Simulation summary

trigonal Zr3Se2Te4 (P-3m1, #164), V(Zr)[0] (next to 6 Te), periodic cell with 36 atoms | r2SCAN+D3(BJ) | mean outward relaxation of the nearest neighbours around the defect -0.032 Å | maximum host-atom displacement Δr_max 0.084 Å